Computed values

Calculations on intermetallic Co2Pt3 in I4/mmm, #139 with r2SCAN yield a net magnetic moment of 1.06 μB per atom.

With SOGGA11, we obtain for intermetallic Co2NiIr2Al5 in P-1, #2 (P-1 ordering) (remark: doubtful: it includes the strain energy of another functional's geometry) a formation energy of -0.75 eV per atom.

Calculations on Rb2CrAgH6 (rubidium chromium silver hydride) in P-3m1, #164 with r2SCAN yield an electron mass (along c) of 0.45 m_e.

Calculations on C14H24Br3CoN4 in P-1, #2 with r2SCAN+rVV10 yield an elastic constant (C45) of -0.1 GPa, an elastic constant (C46) of 0.8 GPa and an elastic constant (C56) of 1.2 GPa.

With r2SCAN, we obtain for TaNbIr2Sn2 in Pm an electrons per atom (filled shells, Sn 5s) of 1.3, a band centre from the valence band top (filled shells, Sn 5s) of -7.78 eV, an electrons per atom (filled shells, Sn 5p) of 2.9 and a band centre from the valence band top (filled shells, Sn 5p) of -2.91 eV.

With r2SCAN+U, we obtain for corundum-type Nb2Co4O9 (temp. 600 K) a lattice thermal conductivity of 2.6 W/(m K), an isotopically pure lattice thermal conductivity of 2.6 W/(m K), a lattice thermal conductivity in 100 nm grains of 2.3 W/(m K), a lattice thermal diffusivity of 0.72 mm²/s, an isochoric heat capacity of 3.54 MJ/(m³ K) and a heat capacity weighted anharmonic linewidth percent of frequency of 7.5.

With PBEsol, we obtain for BeSiSb2 in I-42d, #122 a mean electron effective mass of 0.29 electron masses.

With r2SCAN, we obtain for intermetallic LaSc2Ag in P4/mmm, #123 a states at the Fermi level per eV per atom of its element (La 5d) of 0.90, a states at the Fermi level per eV per atom of its element (La 4f) of 0.11, a states at the Fermi level per eV per atom of its element (Sc 3d) of 1.07 and a states at the Fermi level per eV per atom of its element (Ag 4d) of 0.10.

With r2SCAN, we obtain for La2CoGe3 (lanthanum cobalt germanide) in Fmmm, #69 a computed band gap of 0.00 eV.

Calculations on KHg2RuCl8 (potassium mercury ruthenium chloride) in P-1, #2 with r2SCAN+rVV10 yield a field gradient Vzz (K) of -1.66 ×10²¹ V/m², a field gradient's asymmetry (K) of 0.62, a quadrupole coupling size (K) of 2.43 MHz, a highest NQR line (K) of 1.29 MHz, a field gradient Vzz (Ru) of -17.8 ×10²¹ V/m² and a field gradient's asymmetry (Ru) of 0.05.

With r2SCAN with HSE06 band edges, we obtain for substitutional Cr on the Sn site in Sr2SnO4 (strontium tin oxide) in Cmce, #64 (in the growth environment that most promotes this defect) a formation energy with Fermi level in mid gap of 0.28 eV.

With HSE06, we obtain for Al3InAsSb3 in Cm, #8 a volume of 28.9 Å³ per atom.

Calculations on K2ZrSe3 in Cmc21 with r2SCAN yield a shear modulus of 10 GPa and a Young's modulus of 26 GPa.

Calculations on C7H9ClN4O4S in P-1 with r2SCAN+rVV10 shifted to the HSE06 gap yield a refractive index at 589 nm (at 36° from a) of 1.59, a refractive index at 589 nm (at 32° from c) of 1.91 and a refractive index at 589 nm (at 32° from b) of 2.57.

With PBEsol+SOC, we obtain for intermetallic Fe3Ni3Ga2 in Fmmm, #69 a density of states within about 0.4 eV of the Fermi level of 0.959 states/eV per atom, a largest spin moment on one atom of 2.578 μB and a largest orbital moment on one atom, in size of 0.080 μB.

Calculations on RhNiY2B2N2 in P-4m2, #115 with r2SCAN yield an electrons per atom (filled shells, B 2p) of 2.2, a band centre from the Fermi level (filled shells, B 2p) of -4.99 eV, an electrons per atom (filled shells, N 2p) of 4.1 and a band centre from the Fermi level (filled shells, N 2p) of -4.93 eV.

With r2SCAN, we obtain for Sc2AuSn in I4/mmm a states at the Fermi level of 0.63 per eV per atom.

Calculations on Ga3In5Se7S in P3m1, #156 (under 0.5 GPa pressure) with HSE06+D3 yield a computed band gap of 1.30 eV.

Calculations on Si3O6I in C2/m with r2SCAN yield a volume of 19.9 Å³ per atom.

With r2SCAN, we obtain for MoNiP2 (molybdenum nickel phosphide) in P63/mmc, #194 a density of 6.72 g/cm³, an energy above competing phases of -30 meV/atom, a cohesive energy of 4.89 eV/atom and a states at Fermi level of 0.26 per eV per atom.

Calculations on ordered PbTe0.5Se0.5 in P4mm, #99 with TM (remark: doubtful: it includes the strain energy of another functional's geometry) yield a formation energy of -0.34 eV per atom.

Calculations on K3Ca2PuO6 (potassium calcium plutonium oxide) in C2/m, #12 with r2SCAN+U yield an electrons per atom (filled shells, K 3p) of 6.0, a band centre from the valence band top (filled shells, K 3p) of -12.83 eV, an electrons per atom (filled shells, Pu 6d) of 1.6, a band centre from the valence band top (filled shells, Pu 6d) of -2.72 eV, an electrons per atom (filled shells, Pu 5f) of 4.6 and a band centre from the valence band top (filled shells, Pu 5f) of -1.45 eV.

With r2SCAN, we obtain for BaSr3Zr4O12 (barium strontium zirconium oxide) in Pm, #6 an elastic constant (C46) of 0.2 GPa.

Calculations on intermetallic Cr2Ru3Rh3Hg4 in Pmmm, #47 with SCAN+rVV10 yield a density of states within about 0.4 eV of the Fermi level of 0.807 states/eV per atom, a spin polarisation near the Fermi level of 11.89 % and a largest spin moment on one atom of 2.031 μB.

With r2SCAN+SOC, we obtain for substitutional In on the Au site in intermetallic AuAg3 in I4/mmm, #139 (1 of 8 replaced) (remark: doubtful: it includes the strain energy of another functional's geometry) a substitution energy of -0.08 eV.

Calculations on C5H2F2N2O3 in P21/c, #14 with r2SCAN+rVV10 shifted to the HSE06 gap yield an onset of direct absorption at 1 per μm of 3.20 eV, a computed onset above band gap of 0.18 eV, an onset of direct absorption at 10 per μm of 3.25 eV, a direct absorption at 589 nm of 0.00 per μm and an efficiency of an ideal solar cell 0.5 μm thick by direct absorption of 2.6 %.

Calculations on P-6m2 WC(10-10) on I41/a BaWO4(001) with r2SCAN+rVV10 (remark: this method failed a lab check: work of separation) yield a work of separation of 0.465 J/m².

With r2SCAN, we obtain for intermetallic Pd2AgZn(331) surface in I4/mmm, #139 a work function of 4.44 eV.

With LDA, we obtain for Co6AgCu7 in Amm2 (remark: doubtful: it includes the strain energy of another functional's geometry) a formation energy of 0.16 eV per atom.

With r2SCAN, we obtain for the (10-11) surface of Zr5Ga3 in P63/mcm (ending in 2 Zr over Ga) a work function of 3.44 eV.

Calculations on CdInBr3 (cadmium indium bromide) in Pnma, #62 (constrained to the MgInBr3 lattice) with r2SCAN yield a mean electron effective mass of 0.55 electron masses.

Calculations on intermetallic In4GaBi in P4/mmm, #123 with r2SCAN yield an absorption of a small sphere in water (400 to 700 nm) of 5.5 μm²/μm³ and an absorption of a small sphere in water (700 to 1350 nm) of 1.1 μm²/μm³.